Crystal, Space group, Case, Theory, Remark, Result
P4/nmm ZrS(001) on P4/nmm ZrSiS(001), -, -, r2SCAN+rVV10, -, W_sep 1.30 J m⁻²; minimum interfacial distance 2.79 Å; Φ(ZrS) − Φ(ZrSiS) -1.31 eV
monoclinic Rb3PaSn2S6, "C2/m, #12", -, r2SCAN+rVV10, -, electron effective mass 38.00 mₑ
orthorhombic TiMnIrPt, "Pmmm, #47", -, r2SCAN meta-GGA, doubtful, cell volume per atom 15 Å3/atom
tetragonal Rb2BaSnSe4, "I-42m, #121", -, r2SCAN + spin-orbit coupling, -, VB split-off energy 0.17 eV; SOC-induced valence-band spin splitting 9 meV; valence-band spin-splitting coefficient α 0.13 eV Å; conduction-band spin splitting 0.00 meV
tetragonal Ce2Ni3BeSi4, "P-4m2, #115", -, r2SCAN meta-GGA, -, EFG tensor eigenvalue Vzz for Be -0.26 ×10²¹ V/m²; ηQ(Be) 0.00; absolute value of eQV_zz/h at the beryllium nucleus 0.335 MHz; highest zero-field quadrupole resonance frequency of the Be nuclei 0.168 MHz
hexagonal YRu, "P63/mmc, #194", -, MACE-MPA-0 (machine-learned potential), -, minimum optical phonon frequency ω_min at the Γ point (imaginary modes negative) 70.85 1/cm
tetragonal HfMn4Ni15, "P4/mmm, #123", -, r2SCAN meta-GGA, -, μ_Hf -0.08 Bohr magnetons
orthorhombic Pd4Au3Pb, "Fmmm, #69", -, r2SCAN meta-GGA, -, bulk modulus K 151 GPa
CaAl2Si2-type BaMg2As2, -, V_Ba center, r2SCAN+rVV10 with HSE06 band edges, further charges may be stable, trap level Et − Ev (-/2-) 0.51 eV; trap depth Ec − Et (-/2-) 1.16 eV
tetragonal Mg5Al16O3, "I4/mmm, #139", -, r2SCAN meta-GGA, -, bulk modulus K 83 GPa
rhombohedral SrNiPd2Ga4, "R-3m, #166", -, r2SCAN meta-GGA, -, EFG tensor eigenvalue Vzz for Sr 0.53 ×10²¹ V/m²; ηQ(Sr) 0.00; absolute value of eQV_zz/h at the strontium nucleus 3.91 MHz; highest zero-field quadrupole resonance frequency of the Sr nuclei 0.652 MHz
tetragonal CsRbSrF4, "I4mm, #107", -, r2SCAN meta-GGA, -, n-type DOS effective mass 0.52 mₑ; conduction-band effective DOS at 300 K 9.3e+18 cm⁻³; energy difference between the first and second conduction bands 1.51 eV; hole DOS mass mdh 42 mₑ; valence band effective density of states Nv at 300 K 6.8e+21 cm⁻³; energy separation ΔE to the next valence band 0.14 eV
orthorhombic MgPd4Zn2Ga, "Amm2, #38", -, BEEF-vdW, -, calculated band gap Eg 0.0 eV
tetragonal AgIn2AsS2, "I-4m2, #119", at 2 gigapascals, HSE06 hybrid DFT, -, minimum optical phonon frequency ω_min at the Γ point (imaginary modes negative) 39.35 1/cm
orthorhombic MoIr5, "Cmmm, #65", at 12 gigapascals, PET-OMat-S (machine-learned potential), -, minimum optical phonon frequency ω_min at the Γ point (imaginary modes negative) 115.2 1/cm
rhombohedral Ba2TiO3(TeO3), "R3, #146", -, r2SCAN meta-GGA, -, Pugh's ductility index (B/G) 3.34; compressional wave velocity 3.96 km s⁻¹; transverse sound velocity 1.83 km s⁻¹; mean sound velocity vm 2.07 km s⁻¹; Debye temperature 248 K; theoretical minimum κL 0.69 W/(m K)
orthorhombic Ga7Ge2, "Pmma, #51", -, r2SCAN meta-GGA, -, cell volume per atom 19 Å3/atom
rhombohedral RbVS2, "R-3m, #166", -, WC, -, net magnetic moment μ 0.5 μB/atom
triclinic Pt2In, "P-1, #2", -, SevenNet-0 (machine-learned potential), -, maximum phonon frequency at Γ (simulation cell) 158.9 1/cm
tetragonal TiNi2Si2, "I4/mmm, #139", "Ti_Si^× center, supercell of 25 atoms", HSE06 hybrid DFT, -, density of states N(E) averaged over approximately EF ± 0.4 eV 0.475 states/eV per atom
tetragonal La5Co2Te, "I4/mcm, #140", -, r2SCAN + spin-orbit coupling, -, magnetocrystalline anisotropy K 0.41 MJ/m³; E_MAE 0.29 meV per magnetic atom
tetragonal CuGaSiSe4, "I-4, #82", -, DD-RSH-CAM with spin-orbit coupling, -, calculated DD-RSH-CAM minimum direct gap minus fundamental gap 0.00 eV
NaLiGa2Te4, I-4, -, PET-OMAD-S+D3(BJ) (machine-learned potential), without LO-TO splitting, ω_max(Γ) 294 1/cm
monoclinic La3Ni2In3, "C2/m, #12", -, r2SCAN meta-GGA, -, modulus of rigidity 26.2 GPa; Young modulus 68.7 GPa; transverse contraction ratio 0.31; crystallographic density Dx 7.30 g/cm3; bulk modulus 59.2 GPa; universal anisotropy index A^U 1.9
triclinic C7H11N3O2S, "P-1, #2", -, r2SCAN+rVV10 shifted to the HSE06 gap, -, lowest photon energy with direct absorption coefficient α_dir ≥ 1 μm⁻¹ 4.33 eV; calculated absorption onset energy minus bandgap 0.02 eV; lowest photon energy with direct absorption coefficient α_dir ≥ 10 μm⁻¹ 4.58 eV; absorption coefficient at 589 nm from direct transitions 0.00 per μm; ideal solar cell efficiency for a 0.5 μm thick absorber with direct absorption only 0.0 %
Ba2Ca(BO3)2, C2/m, -, r2SCAN meta-GGA, -, crystallographic density Dx 4.72 g/cm3; E_compound − E_competing phases -35 meV atom⁻¹; cohesive energy per atom 6.34 eV per atom
orthorhombic Sc5Mn2C7, "Cmmm, #65", -, r2SCAN meta-GGA, -, EFG tensor eigenvalue Vzz for Mn -7.82 ×10²¹ V/m²; ηQ(Mn) 0.33; absolute value of eQV_zz/h at the manganese nucleus 62.4 MHz; highest zero-field quadrupole resonance frequency of the Mn nuclei 18.3 MHz
orthorhombic manganese antimonide, "Pmma, #51", -, r2SCAN meta-GGA, "metallic, and in good metals electrons carry most of the heat", Pugh's ductility index (B/G) 1.62; compressional wave velocity 3.47 km s⁻¹; transverse sound velocity 2.02 km s⁻¹; mean sound velocity vm 2.24 km s⁻¹; Debye temperature 238 K; theoretical minimum κL 0.53 W/(m K)
monoclinic Y3Ni2Sn4, "C2/m, #12", -, r2SCAN meta-GGA, -, Y 4d electron count per atom (filled states) 2.1; centroid of the occupied Y 4d PDOS (EF = 0) -2.28 eV; Ni 3d electron count per atom (filled states) 8.9; centroid of the occupied Ni 3d PDOS (EF = 0) -1.80 eV; Sn 5s electron count per atom (filled states) 1.4; centroid of the occupied Sn 5s PDOS (EF = 0) -7.77 eV
hexagonal Nb2BSb, "P63/mmc, #194", -, DFT-LDA, -, formation energy from the elements -0.5 eV per atom
cubic Au6InO8Cl, "Fm-3m, #225", -, r2SCAN meta-GGA, -, O 2p electron count per atom (filled states) 4.9; centroid of the occupied O 2p PDOS (EF = 0) -5.60 eV; Cl 3p electron count per atom (filled states) 5.7; centroid of the occupied Cl 3p PDOS (EF = 0) -1.93 eV
monoclinic BiCdS2Br, "C2/m, #12", -, r2SCAN + spin-orbit coupling, -, intrinsic S at T = 900 K (DOS scattering model) -566 μV/K